- TlMnVF7 [Cmcm]: PBE+U (remark: another spin order may be lower) magnetic moment per formula unit 6.0 μB
- Ni6BP2 [P-6]: r2SCAN meta-GGA net moment per formula unit 0.00 μB